With SCAN, we obtain for Ba5Bi2OSe in #123 a unit-cell volume of 340.4 Å³ and a number of formula units Z of 1. Calculations on Bi2P4O13 in #15 with DFT-HSE06 yield a unit-cell volume of 1077 Å³, a number of formula units Z of 4 and a volume per atom of 14.17 Å³. Calculations on TaMoCo5Cu in #123 with DFT-r2SCAN yield a unit-cell volume of 93.40 Å³ and a number of atoms in the cell of 8. With LAK, we obtain for hauerite (MnS2) in Pa-3 a unit-cell volume (12 atoms) of 234.2 Å³.